Calculations on Cl4 K2 O2 Os1 (I4/mmm) with DFT-PBE yield a cell volume V of 460.1 Å³ and a number of atoms in the cell of 18. With DFT-r2SCAN, we obtain for FeNi2 (I41/amd) a cell volume V (Z = 8) of 263.5 Å³. With DFT-HSE06, we obtain for CsAcNb2O7 (P4/mmm) a cell volume V (Z = 1) of 175.9 Å³. Calculations on Ca1 O4 Pd3 (Pm-3n) with DFT-r2SCAN yield a cell volume V of 191.2 Å³, a number of formula units Z of 2 and a volume per atom of 11.95 Å³. Calculations on Ce2 H2 S1 Te1 (P-3m1) with DFT-r2SCAN yield a cell volume V of 113.9 Å³ and a number of formula units Z of 1. With r²SCAN+D4, we obtain for Al1 B2 N3 (P-62m) a cell volume V (Z = 1) of 71.22 Å³. With PET-OMat-S (machine-learned potential), we obtain for Ba3 Si6 Sr1 (Amm2) a cell volume V of 542.4 Å³, a number of formula units Z of 2 and a volume per atom of 27.12 Å³. Calculations on CdIn2HfO6 (P-6m2) with DFT (LDA) yield a cell volume V of 132.2 Å³ and a number of atoms in the cell of 10. With rigid-ion Morse (force field), we obtain for SrFe2ZrO6 (P4/mmm) a cell volume V (10 atoms) of 112.1 Å³. Calculations on B2 In2 N3 Sb1 (Cm) with rev-vdW-DF2 yield a cell volume V (Z = 2) of 256.7 Å³. With DFT-r2SCAN, we obtain for Nb1 Pd8 Ta2 (C2/m) a cell volume V of 342.1 Å³ and a number of atoms in the cell of 22. With r²SCAN+rVV10, we obtain for Cu1 O4 P1 (C2/c) a cell volume V (Z = 4) of 287.8 Å³. With DFT-r2SCAN, we obtain for Ge5 La2 Pt3 (Cmc2_1) a cell volume V of 784.4 Å³, a number of formula units Z of 4 and a volume per atom of 19.61 Å³. With PBE+D3(BJ), we obtain for Hg2Ga2SSe3 (P3m1) a cell volume V (8 atoms) of 195.0 Å³ and a volume per atom of 24.37 Å³. Calculations on MgSiCO5 (Pmmn) with r²SCAN+rVV10 yield a cell volume V of 210.2 Å³ and a number of atoms in the cell of 16. Calculations on Cs3 Sb2 Te3 (R3) with r²SCAN+rVV10 yield a cell volume V (hexagonal axes, Z = 6) of 2333 Å³.